Calculated properties

| Compound | Symmetry | Method | Remark | Result |
|---|---|---|---|---|
| LiEuGe2 | Pnma, No. 62 | r2SCAN | - | unit cell volume 344.2 Å³; number of formula units Z 4; volume per atom 21.51 Å³ |
| Ca5Sn4 | C2/m | r2SCAN | - | cell volume 556.0 Å³; number of formula units Z 2 |
| Ir | Im-3m, No. 229 | SCAN | doubtful: the cell isn't fully relaxed | cell volume V 28.75 Å³; number of atoms in the cell 2; volume per atom 14.38 Å³ |
| Mg3ZnO4 | P63mc | HSE06 | - | unit cell volume 189.3 Å³; number of formula units Z 2 |